Simulation summary

* triclinic Ca(H$_{2}$PO$_{4}$)$_{2}$·H$_{2}$O (P$\bar{1}$): GW (G0W0 from r2SCAN) theoretical electronic band gap 9.3 eV
* HfCu3S4 (I-42m), on the lattice of TiCu3S4: vdW-DF3-opt2 density of states within about 0.2 eV of the Fermi energy 1.022 states/eV per atom
* monoclinic C$_{2}$H$_{5}$NaO$_{6}$P$_{2}$Zn (P2$_{1}$/c): HSE06 theoretical electronic band gap 6.6 eV
* rhombohedral KBrCl$_{2}$ (R$\bar{3}$m): PET-MAD-S 1.6 (machine-learned potential) frequency of the lowest Γ-point optical mode (negative values denote imaginary frequencies) 61.68 cm^-1
* tetragonal YRh$_{2}$Ge$_{2}$ (I4/mmm): r²SCAN electron–phonon coupling constant λ 0.42, Σλ_ν/λ for the three lowest phonon branches (ν = 1–3) 27 %, superconducting T$_{c}$ 0.42 K, anisotropic T$_{c}$ 0.71 K, McMillan superconducting critical temperature 0.49 K, Allen–Dynes T$_{c}$ 0.50 K
* Pt7VO16 (C2/m): r2SCAN+U modulus of rigidity 104 GPa, modulus of elasticity in tension 272 GPa
* cubic Co$_{2}$VAl (Fm$\bar{3}$m): r²SCAN mean atoms-in-molecules (AIM) charge on Co -1.45 e, mean atoms-in-molecules (AIM) charge on V 1.03 e, mean atoms-in-molecules (AIM) charge on Al 1.87 e
* triclinic Ag$_{5}$Zn$_{2}$Al$_{2}$ (P$\bar{1}$): r²SCAN (remark: metallic, and in good metals electrons carry most of the heat) bulk/shear modulus ratio 3.12, compressional wave velocity 3.94 km s⁻¹, shear-wave speed c$_{s}$ 1.87 km s⁻¹, mean sound speed 2.10 km s⁻¹, T$_{Debye}$ 246 K, κ$_{L}$,min 0.66 W/m·K
* tetragonal ZnIn$_{2}$Ga$_{8}$ (P4/mmm): r²SCAN (remark: metallic, and in good metals electrons carry most of the heat) bulk/shear modulus ratio 5.34, compressional wave velocity 3.07 km s⁻¹, shear-wave speed c$_{s}$ 1.19 km s⁻¹, mean sound speed 1.35 km s⁻¹, T$_{Debye}$ 148 K, κ$_{L}$,min 0.41 W/m·K
* tetragonal LaAgOS (P4/nmm), substitutional Er on the La site, at the allowed chemical potentials that minimize its formation energy: r2SCAN with HSE06 band edges (remark: The perfect crystal gains by a distortion that a defect or a carrier set off in another calculation, so it is probably unstable at 0 K, and these numbers are for the undistorted form) E$_{f}$(q = 0, E$_{F}$ = E$_{VBM}$) 0.56 eV
* tetragonal Ca$_{2}$SnBi$_{4}$ (I4/mmm), neutral Ca monovacancy, 28-site supercell: r²SCAN average outward displacement of the defect's nearest neighbors -0.116 Å, maximum host-atom displacement Δr$_{max}$ 0.288 Å
* monoclinic P$_{4}$O$_{6}$ (P2$_{1}$/m): r2SCAN+rVV10 hull distance 191 meV atom⁻¹, cohesion energy 4.75 eV/atom, mass density 2.46 g/cm³ [measured: cohesive energy = 4393.7 kJ/mol, or 4.5538 eV per atom (enthalpy of atomisation at 298.15 K), density = 2.135 g/cm³ (294 K, dilatometry)]
* Ta4Ni5Sn5 (I-4): r²SCAN mean atomic volume 19 A^3/atom
* tetragonal AgAuF$_{4}$ (I4/mcm), substitutional O on the F site: r2SCAN with HSE06 band edges unpaired electron count at charge 0 1, unpaired electron count at charge -1 0.00
* orthorhombic CoCO$_{3}$ (Pnma), temperature: 600 K: r2SCAN+U lattice component of thermal conductivity (κ$_{l}$) 3.3 W/m·K, monoisotopic lattice thermal conductivity 3.3 W/m·K, lattice contribution to the thermal conductivity with 100 nm grains 2.9 W/m·K, lattice thermal diffusivity α$_{L}$ 0.94 mm²/s, isochoric volumetric heat capacity 3.54 MJ/(m³ K), heat-capacity-weighted anharmonic linewidth-to-frequency ratio in percent 3.9
* Cr3GeN (P-4m2): r²SCAN partial DOS of Cr 3d states at E$_{F}$ per eV and Cr atom 0.84, partial DOS of Ge 4s states at E$_{F}$ per eV and Ge atom 0.14, partial DOS of Ge 4p states at E$_{F}$ per eV and Ge atom 0.35, partial DOS of N 2p states at E$_{F}$ per eV and N atom 0.083